Computed values

[rev-vdW-DF2] Ge2Se3 in R-3m, no. 166: magnetic moment = 0.00 μB per formula unit
[r2SCAN+rVV10] YBiCo2Se5 in Cm, no. 8: magnetic moment = 0.00 μB per formula unit
[rev-vdW-DF2] lithium hypophosphite (LiH2PO2) in C2/m, no. 12: magnetic moment per formula unit = 0.00 μB
[DFT-LDA] FePd2Co3Ni3 in P31m (remark: another spin order may be lower): total magnetic moment per formula unit = 10.26 μB
[HSE06 hybrid DFT] HfMoN2 in P6_3/mmc, no. 194: total magnetic moment = 1.0 μB/formula unit
[HSE06 hybrid DFT] AgGa2AsS2 in P-4m2, no. 115: total magnetization per formula unit = 0.00 μB
[r2SCAN meta-GGA] vanadium monoxide (VO) in P6_3/mmc, no. 194: net magnetisation = 2.0 μB per formula unit
[HSEsol] Ba2CaRuFe2O9 in P-3m1, no. 164 (remark: another spin order may be lower): magnetic moment = 12.0 μB/formula unit
[r2SCAN meta-GGA] Th3HfO8 in Pm-3m, no. 221: total spin moment = 0.00 μB per formula unit
[HSE06 hybrid DFT] RbCO2N3 in Pm, no. 6: net magnetic moment = 0.00 μB/formula unit
[r2SCAN+rVV10] NaGa(SO4)2 in C2/m, no. 12: net moment per formula unit = 0.00 μB
[r2SCAN+rVV10] Ba3GeI2 in C2/m, no. 12: net magnetisation = 0.00 μB per formula unit
[r2SCAN+rVV10] NbWO5(ClO2) in P1, no. 1: total spin moment = 0.00 μB/formula unit
[PBEsol+SOC] CoHfF6 in R-3, no. 148 (remark: other calculations of this phase find no net moment): total magnetic moment = 3.00 μB/formula unit
[HSE06 hybrid DFT] spinel iron orthotitanate in Fd-3m, no. 227 (remark: other calculations of this phase find no net moment): magnetic moment per formula unit = 8.00 μB
[r2SCAN meta-GGA] AgGa2ZrO6 in P2/m: total spin moment per formula unit = 0.00 μB
[r2SCAN meta-GGA] La2Ni16Ga in R3m, no. 160: magnetic moment = 6.83 μB per formula unit
[DFT (PBEsol)] MnCoNiPb in F-43m (remark: another spin order may be lower): total spin moment = 5.15 μB per formula unit
[r2SCAN+rVV10] Ni2Ta5Se12 in C2/m, no. 12: magnetic moment per formula unit = 0.00 μB
[r2SCAN meta-GGA] VCuSi in P-62m, no. 189: magnetic moment = 1.84 μB/formula unit
[r2SCAN meta-GGA] MgLu2Ni9 in R3m, no. 160 (remark: doubtful): net magnetic moment = 2.94 μB/formula unit
[r2SCAN meta-GGA] TmTa4B10 in Cmmm, no. 65 (remark: 4f moments left out): total spin moment = 0.00 μB per formula unit
[AM05+U] HfMoWTiO8 in Pmmm, no. 47 (remark: another spin order may be lower): magnetic moment per formula unit = 3.05 μB
[HSE06 hybrid DFT] CaNi2O5 in Pmmn (remark: other calculations of this phase find no net moment): net moment per formula unit = 2.0 μB
[DFT (PBEsol)] Co3Ni3C in P-3m1 (remark: the magnetic order is undecided): net moment per formula unit = 0.00 μB
[DFT (PBE)] Hf2VO6 in P-3m1 (remark: another spin order may be lower): magnetic moment = 1.00 μB per formula unit
[r2SCAN meta-GGA] Cs3Au3Sb2 in Cccm: magnetic moment = 0.00 μB/formula unit
[r2SCAN meta-GGA] Be18ScHf17NbTe18 in Pmm2, no. 25: total spin moment = 0.00 μB/formula unit
[r2SCAN meta-GGA] CsPu3F10 in Cm, no. 8: total magnetization per formula unit = 0.00 μB
[HSE06 hybrid DFT] GdScCu4 in P2_1/m, no. 11 (remark: another spin order may be lower): magnetic moment = 7.51 μB per formula unit
[r2SCAN+U] Rb2LiPuF6 in Fm-3m, no. 225: total magnetic moment per formula unit = 5.0 μB
[r2SCAN meta-GGA] C36 ZrFe2 in P63/mmc: total magnetic moment = 3.64 μB per formula unit